rhombohedral NpAc3K3S8 (R-3m); r²SCAN+rVV10; hole eff. mass (ab plane): 5.2 m_e
cubic Mg3Sb (Pm-3m); DFT (r2SCAN); real relative permittivity (n² − k²) at 633 nm: -12; imaginary part of the dielectric constant at a wavelength of 633 nm: 12
orthorhombic Zn2HgS2Te(100) (Imm2), 4.0 Å thick film; DFT-PBEsol; E_vac − E_VBM: 5.6 eV
Y2Zr2O7 (P1); DFT (r2SCAN); magnetization M: 0.0 Bohr magnetons per atom
triclinic W2CuLi2O8(2-10) (P-1), terminated by O (out of CuO4), with LiO2, W, CuO3 (out of CuO4) and W beneath, from the bulk band edges; hybrid DFT (HSE06); E_vac − E_VBM: 9.0 eV
CaSnO3, (110) film, about 12 Å thick (on the ordered crystal's own axes); PBEsol+D3(BJ); computed lowest direct bandgap: 1.551 eV
orthorhombic Pd2B (Pnnm), +1% [001] uniaxial strain; hybrid DFT (HSE06); lowest optical phonon frequency at Γ (imaginary shown as negative): 96.40 cm^-1
cubic Zn13Eu (Fm-3c); DFT (r2SCAN); μ_0M: 0.38 T; DOS spin polarization at E_F: 20 %
monoclinic AlY3Si5ON10 (P2), site: Y1; r²SCAN+U ΔSCF, scaled to measurement; estimated E_abs (Ce³⁺, lowest 4f→5d): 2.62 eV
tetragonal Pt7Hf (I4/mmm); DFT (r2SCAN); volume: 16 Å^3/atom
orthorhombic Al3LaSrO7 (Cmm2); DFT (r2SCAN); n (E ∥ a): 1.743; refractive index for polarisation parallel to the b-axis: 1.781; refractive index for light polarized along the c axis: 1.761
rhombohedral UInBr6 (R-3); r²SCAN+U; Br 4p PDOS per atom integrated over occupied states: 5.2; DOS-weighted average of E − E_VBM over occupied Br 4p states: -2.17 eV
orthorhombic AlAg2Mg2 (Immm); DFT (r2SCAN); formation enthalpy: -0.1 eV/atom
hexagonal Sr3Na3Sb2As (P-62m); r²SCAN+rVV10 shifted to the HSE06 gap; real part of the refractive index at 589 nm with the electric field perpendicular to c: 3.63; refractive index n in the crystallographic c direction at λ = 589 nm: 3.58
cubic ordered Ga0.75Al0.25P (P-43m), P-on-Ga antisite defect (PGa); hybrid DFT (HSE06); luminescence band width at 300 K for capture of a hole by the defect with charge +1: 0.31 eV
I4/mcm Zr2Ni (110) on top of Fd-3m Si (100); r²SCAN+rVV10; shortest nearest-neighbor distance across the interface: 2.20 Å; interfacial dipole: -0.95 eV
C6H5Cl2NaO4S (P21/c), Cl vacancy, site 4e at 0.42 0.69 0.92, in equilibrium with the phases into which the crystal would decompose; r²SCAN+rVV10 with HSE06 band edges (remark: further charges may be stable); defect formation energy of the +1 charge state for E_F at the valence band edge: 2.33 eV; defect formation energy of the 0 charge state for E_F at the valence band edge: 2.17 eV; defect formation energy of the -1 charge state for E_F at the valence band edge: 5.88 eV
orthorhombic Ti2ZrPb3O9 (Pmm2), Mn atom occupying a Zr lattice site (MnZr); r²SCAN with HSE06 band edges (remark: further charges may be stable); ZPL position for electron capture by a center of charge 0: 1.71 eV; relaxation energy for electron capture in charge state 0: 1.14 eV; average phonon energy ⟨ħω⟩ for electron trapping at a defect of charge 0: 60 meV; lower bound on the HR factor for electron capture at charge 0: 18.9; classical barrier for nonradiative electron capture in the 0 charge state: 0.07 eV
orthorhombic CuCo6Ti5 (Immm); DFT (r2SCAN); Cu magnetic moment: -0.15 Bohr magnetons
monoclinic Al2Co2S5 (Pm); r²SCAN+rVV10; maximum atomic magnetic moment μ_max: 2.22 Bohr magnetons; μ_0M: 0.00 T; energy of the lowest non-ferromagnetic order relative to the ferromagnetic state: -165.3 meV per magnetic atom
Y5Ag3 (P4/mmm); DFT (r2SCAN); computed bandgap energy: 0.0 eV
hexagonal InIr2Y (P63/mmc); BEEF-vdW; volume: 20 Å^3/atom
monoclinic ordered ZnTe0.5Se0.5 (Cm), Se-on-Te antisite defect (SeTe), 2a site at x = 0.68, y = 0, z = 0.54, growth conditions giving the lowest defect formation energy; r²SCAN+rVV10 with HSE06 band edges; formation energy with the Fermi level at midgap: 0.12 eV
orthorhombic Pt2Co3Fe3 (Pmm2), 1/1 superlattice; DFT-PBEsol; magnetization M: 1.7 Bohr magnetons per atom